DFT results

With r²SCAN, we obtain for the inner-shell 2p electrons of Cu atoms in Zr3Cu4Si2 (zirconium copper silicide) [P-62m] (reference: copper, in space group 225) a core-level binding energy referenced to the Fermi level of 933.17 eV, a XPS chemical shift of 0.47 eV, an initial-state CLS of 0.68 eV and a relaxation contribution to the binding energy shift of -0.21 eV.

Calculations on the inner-shell 4f electrons of W atoms in TaW7 intermetallic [Im-3m] (reference: tungsten, in space group 229) with r²SCAN yield a core-level binding energy referenced to the Fermi level of 31.28 eV, a XPS chemical shift of -0.12 eV, an initial-state CLS of -0.12 eV and a relaxation contribution to the binding energy shift of 0.00 eV.

Calculations on the inner-shell 2p electrons of V atoms in A15 AlV3 (reference: vanadium, in space group 229) with r²SCAN yield a core-level binding energy referenced to the Fermi level of 511.87 eV, a XPS chemical shift of -0.23 eV, an initial-state CLS of -0.06 eV and a relaxation contribution to the binding energy shift of -0.17 eV.

Calculations on the inner-shell 4f electrons of Ta atoms in Ta3SiN4 [Pm-3m] (reference: tantalum, in space group 229) with r²SCAN yield a core-level binding energy referenced to the Fermi level of 23.95 eV, a XPS chemical shift of 2.35 eV, an initial-state CLS of 2.50 eV and a relaxation contribution to the binding energy shift of -0.15 eV.

With HSE, we obtain for the inner-shell 1s electrons of O atoms in rutile-type TaO2 a core-level binding energy referenced to the Fermi level of 530.53 eV.

With r²SCAN, we obtain for the inner-shell 2p electrons of Si atoms in 1T-SiTe2 (reference: silicon, in space group 227) a core-level binding energy referenced to the Fermi level of 99.64 eV, a XPS chemical shift of 0.85 eV, an initial-state CLS of 1.54 eV and a relaxation contribution to the binding energy shift of -0.69 eV.